Calculated properties

DFT-PBEsol predicts that rhombohedral Al<sub>6</sub>Si<sub>4</sub>Sb (R-3c, #167) has a unit cell volume (hexagonal axes) of 1155 Å³ and a number of atoms in the cell of 66.

DFT-HSE06 gives orthorhombic Mg<sub>3</sub>(AsO<sub>4</sub>)<sub>2</sub> (trimagnesium diarsenate) (Cmce, #64) a unit cell volume of 559.0 Å³ and a number of atoms in the cell of 52.

DFT-PBEsol predicts that rhombohedral Ti<sub>2</sub>V<sub>3</sub>Rh (R-3m, #166) has a unit cell volume (hexagonal axes) of 260.1 Å³ and a number of atoms in the cell of 18.

DFT-r2SCAN gives trigonal Mg<sub>2</sub>CdP<sub>2</sub> (P3m1, #156) a unit cell volume (Z = 1) of 99.54 Å³.

r2SCAN+rVV10 gives orthorhombic Ba<sub>3</sub>Pd<sub>2</sub>Te (Cmmm, #65) a unit cell volume (Z = 2) of 436.0 Å³.

rev-vdW-DF2 gives monoclinic SiSeI<sub>2</sub> (C2/m, #12) a unit cell volume (Z = 4) of 501.5 Å³.

DFT-r2SCAN predicts that orthorhombic CoNi<sub>6</sub>Cu<sub>5</sub> (Immm, #71) has a unit cell volume of 261.6 Å³ and a number of formula units Z of 2.

DFT-HSE06 predicts that orthorhombic In<sub>2</sub>AlBN<sub>4</sub> (Amm2, #38) has a unit cell volume of 182.0 Å³ and a number of atoms in the cell of 16.

r2SCAN+U gives monoclinic BaCo<sub>3</sub>(P<sub>2</sub>O<sub>7</sub>)<sub>2</sub> (P2<sub>1</sub>/c, #14) a unit cell volume of 532.0 Å³ and a number of formula units Z of 2.

DFT-r2SCAN predicts that TmCu2Ge2 (I4/mmm) has a unit cell volume of 162.8 Å³ and a number of atoms in the cell of 10.

DFT-PBEsol predicts that NbZrTi2O8 (I-4m2) has a unit cell volume (24 atoms) of 285.2 Å³ and a volume per atom of 11.88 Å³.

DFT-PBE gives MgRh7H2 (Fm-3m) a unit cell volume (40 atoms) of 476.0 Å³.

r2SCAN+U predicts that β-cobalt(II) pyroarsenate (C2/m, #12) has a unit cell volume (Z = 2) of 262.9 Å³.

revTPSS gives cubic potassium tantalum oxide a unit cell volume of 64.15 Å³ and a number of atoms in the cell of 5.

DFT-HSE06 predicts that Ga3AlPSb3 (R3m) has a unit cell volume (hexagonal axes) of 643.9 Å³, a number of atoms in the cell of 24 and a volume per atom of 26.83 Å³.

revTPSS gives InGaAlAs3 (P3m1) a unit cell volume of 148.4 Å³ and a number of formula units Z of 1.

DFT-r2SCAN gives cubic Ta<sub>6</sub>NbBi (Pm-3, #200) a unit cell volume of 150.8 Å³ and a number of atoms in the cell of 8.

r2SCAN+rVV10 predicts that monoclinic BaBiBr (P2<sub>1</sub>/m, #11) has a unit cell volume (Z = 2) of 211.4 Å³.

DFT-PBEsol predicts that rhombohedral Pb<sub>5</sub>S<sub>2</sub>SeTe<sub>2</sub> (R3m, #160) has a unit cell volume (hexagonal axes) of 943.4 Å³ and a number of formula units Z of 3.

PET-MAD-S 1.6 (machine-learned potential) gives trigonal Ga<sub>3</sub>AlAs<sub>2</sub>P<sub>2</sub> (P3m1, #156) a unit cell volume of 172.5 Å³, a number of formula units Z of 1 and a volume per atom of 21.57 Å³.

HSE06+D3 gives tetragonal SrFe<sub>2</sub>As<sub>2</sub> (strontium iron arsenide) (I4/mmm, #139) a unit cell volume (Z = 2) of 195.2 Å³.

r2SCAN+rVV10 gives Au3OI (R3m) a unit cell volume (hexagonal axes, Z = 3) of 332.4 Å³ and a volume per atom of 22.16 Å³.

r2SCAN+rVV10 gives K2MgZnF6 (P4/mmm) a unit cell volume (10 atoms) of 127.4 Å³.

SevenNet-l3i5+D3(BJ) (machine-learned potential) predicts that orthorhombic RbAlHf<sub>2</sub>S<sub>4</sub>O<sub>2</sub> (Cmmm, #65) has a unit cell volume of 408.3 Å³ and a number of atoms in the cell of 20.